Simulation summary

tetragonal Rh2AsTe (space group P4mm, No. 99) / r²SCAN+rVV10 / interband ε2 (0.5 eV): 11 / interband ε2 (0.75 eV): 13 / interband ε2 (1 eV): 14 / interband ε2 (1.25 eV): 12 / interband ε2 (1.5 eV): 9.1 / interband ε2 (2 eV): 15
tetragonal Pt12HfMg3 (space group P4/mmm, No. 123) / r2SCAN meta-GGA / interband ε2 (3 eV): 15 / interband ε2 (5 eV): 6.9